First-principles data

compound	space group	functional	volume of the conventional unit cell [Å³]	number of atoms in the cell
Ta<sub>2</sub>OsAl	Fm-3m	r²SCAN	257.6	16